tetragonal BeCd3Te4 (beryllium cadmium telluride) (I-42m) by DFT-HSE06 → a-axis length 6.329 Å, cell length c 12.58 Å, ρ 5.646 g/cc, nearest-neighbor distance averaged over all atoms 2.604 Å, minimum distance from Cd to its nearest neighbors 2.826 Å, maximum distance from Cd to its first-shell neighbors 2.857 Å
trigonal GdAl2Si2 (gadolinium aluminum silicide) (P-3m1), (11-20)-oriented surface, 4.2 Å thin film by DFT-PBEsol → nearest-neighbor distance averaged over all atoms 2.556 Å, slab thickness d between the centres of the outermost atoms 2.440 Å, minimum nearest-neighbour distance 2.476 Å
orthorhombic Ge2ON2 (Cmc2_1), Er atom occupying a Ge lattice site, assuming phase equilibrium with the bulk decomposition products by r2SCAN with HSE06 band edges (remark: further charges may be stable) → formation energy for EF in the middle of the band gap 4.75 eV
monoclinic Y2Cr2Si2C(20-1) surface (C2/m), terminated by a half layer of C over Y by DFT-r2SCAN → specific surface energy 1.94 J/m2
rocksalt europium monoselenide (Fm-3m) by rev-vdW-DF2 → G (polycrystalline average) 34.4 GPa, isotropic Young's modulus 83.5 GPa, Poisson coefficient ν in the isotropic approximation 0.212, elastic modulus C11 132 GPa, elastic modulus C12 6.7 GPa, elastic modulus C13 6.7 GPa [experimental value: C11 = 116 GPa (cubic, 77 K), C12 = 12 GPa (cubic, 77 K)]
Ag3Sn(001) grown on Bi2O3(010) by r2SCAN+rVV10 → minimum interfacial distance 2.09 Å, potential step due to the interface dipole 0.912 eV
tetragonal La2UTc2 intermetallic (P4/mbm) by r2SCAN+rVV10 → ΔEf 0.06 eV/atom
tetragonal ordered BaMg2Sn1.5Ge0.5 (P-4m2) by DFT-r2SCAN → unscreened free-carrier plasma energy ħω_p 4.16 eV, lowest of the three principal unscreened plasma energies 0.67 eV, lowest volume plasmon energy Ep 11.19 eV, αs (opaque sample) 49 %, T_vis of a 10 nm film 25 %, width of the hyperbolic region 0.96 eV